DFT results

P-6m2 TaN(10-10) on Pnnm FeAs2(101); r2SCAN+rVV10 with HSE06 band edges (remark: this method failed a lab check: a barrier's change between two metals on one substrate); electron barrier height: 0.43 eV; hole barrier height: 0.90 eV
Ga₃GeO₆ (Ia3̄), (3 2 1) facet; r2SCAN (remark: perhaps lowered by a distortion); surface energy γ: 0.10 J m-2
La2Ir4SbAs3 (P-4m2); r2SCAN; cell volume per atom: 19.4 Å^3/atom
Hg₇In₃₂CrSe₂₄ (P1), (1 0 0) facet; r2SCAN+rVV10; surface energy γ: 0.45 J m-2
BaSiN₂ (Cmce), O on the N site, at (0, 0.1, 0.42), Wyckoff 8f, defect E_form minimized over allowed chemical potentials; r2SCAN with HSE06 band edges; E_form (EF at midgap): 0.49 eV
Fm-3m Co(111) on P63/mmc WSe2(0001); r2SCAN+rVV10 (remark: this method failed a lab check: work of separation); work of interfacial separation: 0.97 J m-2
CrB₂/3C-SiC(100) interface; r2SCAN; specific interfacial energy: 1.80 J m-2
Ga₂Sn₂S₅ (Pna2₁); r2SCAN; high-frequency dielectric constant ε∞ (r2SCAN): 7.35
Li2CdSiS4 (Pmn21), Li on Si's site; HSE06 (remark: further charges may be stable); (3+/1+) defect level above the top of the valence band: 0.68 eV; (3+/1+) defect level below the bottom of the conduction band: 3.18 eV; (1+/1-) defect level above the top of the valence band: 1.75 eV; (1+/1-) defect level below the bottom of the conduction band: 2.12 eV; (1-/3-) defect level above the top of the valence band: 2.76 eV; (1-/3-) defect level below the bottom of the conduction band: 1.10 eV
Ca3La3As2PS3 (Cm), on the lattice of Ca3Y3As2PS3; HSE06; computed direct band gap: 1.337 eV; mh* (harmonic average over directions): 0.515 m₀
A15 V3Si (Pm-3n), +0.5% uniaxial strain along [110]; r2SCAN; mean density of states in a window of roughly ±0.2 eV centred on EF: 1.426 states/eV per atom; strain energy per atom: -0.117 meV per atom; σ (uniaxial, tension positive): 0.550 GPa
CaTiTeO₆ (P3̄1c); r2SCAN; F_vib including zero-point energy at 50 K: 73 meV per atom; F_vib including zero-point energy at 100 K: 71 meV per atom; F_vib including zero-point energy at 200 K: 64 meV per atom; F_vib including zero-point energy at 298 K: 49 meV per atom; F_vib including zero-point energy at 600 K: -30 meV per atom; F_vib including zero-point energy at 1000 K: -190 meV per atom
TlSe-type InGaSe₂ (I4/mcm); r2SCAN (remark: without LO-TO splitting); highest-frequency Γ mode without LO–TO splitting: 277 cm⁻¹
Ra₂ZnP₂ (Ibam); r2SCAN+rVV10 shifted to the HSE06 gap; computed absorption onset energy minus bandgap: 0.34 eV; direct absorption onset at α = 10 μm⁻¹: 2.34 eV; α_direct at λ = 589 nm: 4.2 per μm; ideal solar cell efficiency for a 0.5 μm thick absorber with direct absorption only: 23.2 %
La3MgAlS7 (P63), Li on Mg's site; DD-RSH-CAM (remark: further charges may be stable); (1+/1-) defect level above the top of the valence band: 0.54 eV; (1+/1-) defect level below the bottom of the conduction band: 3.21 eV
trigonal Si₃N₄(101̄0) on cubic AgBr(110); r2SCAN+rVV10; work of interfacial separation: 1.36 J m-2; closest atomic contact across the interface: 2.17 angstrom; interfacial dipole: -0.68 eV